Calculated properties

DFT (r2SCAN) gives monoclinic La3Pt4As2 in C2/m, #12 a reflectance trough wavelength of 410 nm and a reflectance at the local minimum of the reflection spectrum of 40 %.
HSE06 + spin-orbit coupling gives hole carriers in gamma-Sr2GeSe4 a peak relaxation-time-normalized power factor at 300 K of 9.8 ×10¹⁰ W/(m K² s), a peak relaxation-time-normalized power factor at 600 K of 19 ×10¹⁰ W/(m K² s) and a peak relaxation-time-normalized power factor at 900 K of 22 ×10¹⁰ W/(m K² s).
DFT-PBEsol predicts that FeB-type MnB in Pnma has an electronic mean free path λ at T = 300 K weighted by contribution to the current of 5.9 nm and a transport spin polarization P (majority minus minority) of -53 %.
r²SCAN with HSE06 band edges gives N on O's site in YAlO3 in Pnma (site 8d at 0.21 0.54 0.71) (remark: further charges may be stable) a (3+/+) level relative to the valence band maximum of 1.38 eV, a (3+/+) level's depth below the conduction band minimum of 5.99 eV, a (+/0) level relative to the valence band maximum of 1.45 eV, a (+/0) level's depth below the conduction band minimum of 5.91 eV, a (0/-) level relative to the valence band maximum of 2.49 eV and a (0/-) level's depth below the conduction band minimum of 4.87 eV.
r²SCAN+rVV10 predicts that Cd(0001) on TaB(111) (CrB structure) has a reversible work per unit area to separate the interface into two free surfaces of 1.98 J m-2, a metal–substrate work of adhesion Wa (not exceeding 2σ_metal) of 0.92 J m-2, an equilibrium wetting angle θeq of 0 ° and an interfacial separation of 2.29 angstrom.
DFT (r2SCAN) gives MgPt5P in P4/mmm a 450 nm reflectance of 62 %, a 550 nm reflectance of 61 %, a 633 nm reflectance of 61 % and a 650 nm reflectance of 61 %.
MACE-MPA-0 (machine-learned potential) predicts that In4AsPSb2 in I-4 (+0.75% shear strain between [001] and [110]) has an E_strained − E_unstrained of 0.149 meV per atom and a τ_shear of 0.201 GPa.
r²SCAN+rVV10 predicts that BaO(100) [Fm-3m] covered by K2PtS2(001) [Immm] has a work per unit area to separate the interface into two free surfaces of 0.39 J m-2, a minimum distance across the interface d_min of 2.55 angstrom and an interfacial dipole of -1.04 eV.
DFT (r2SCAN) predicts that CrB-type ThRh has a plasma frequency of 5.5 eV, an rms Fermi velocity √⟨v_F²⟩ of 0.66 ×10⁶ m/s, a DOS at EF summed over both spin channels of 0.61 per eV per atom, an Eliashberg coupling constant λ of 0.37, a λtr of 0.36 and a phonon energy at which the cumulative transport electron-phonon coupling reaches half its total of 9.6 meV.
r²SCAN+U predicts that monoclinic Sr3Co2TaO9 in C2, #5 has a magnitude of the Co spin magnetic moment with spin-orbit coupling of 2.63 μB.
r²SCAN + spin-orbit coupling gives tetragonal Co2PdPt9 in P4/mmm, #123 a spin magnetisation of 0.46 T.
DFT (r2SCAN) gives SnSiF6 in Fm-3m a bulk modulus K of 61 GPa.
r²SCAN+rVV10 predicts that cubic La8GeSe7 in Fm-3m, #225 has a La 5d PDOS at EF (states/eV/La atom) of 0.78, a La 4f PDOS at EF (states/eV/La atom) of 0.18, a Ge 4s PDOS at EF (states/eV/Ge atom) of 0.002, a Ge 4p PDOS at EF (states/eV/Ge atom) of 0.15 and a Se 4p PDOS at EF (states/eV/Se atom) of 0.064.
DFT (r2SCAN) predicts that PbCrO4 in P21/c has a B/G ratio of 2.22, a longitudinal acoustic velocity of 3.55 km s⁻¹, a speed of sound (transverse waves) of 1.88 km s⁻¹, a mean sound velocity vm of 2.11 km s⁻¹, a T_Debye of 256 K and a minimum phonon thermal conductivity of 0.68 W/(m K).
DFT (r2SCAN) predicts that colinowensite (BaCuSi2O6) has a F_vib including zero-point energy at 50 K of 82 meV per atom, a F_vib including zero-point energy at 100 K of 80 meV per atom, a F_vib including zero-point energy at 200 K of 70 meV per atom, a F_vib including zero-point energy at 298 K of 54 meV per atom, a F_vib including zero-point energy at 600 K of -29 meV per atom and a F_vib including zero-point energy at 1000 K of -192 meV per atom.
hybrid DFT (HSE06) gives TlHgCoCl5 in C2/c a largest sphere-integrated Co moment magnitude of 2.60 μB.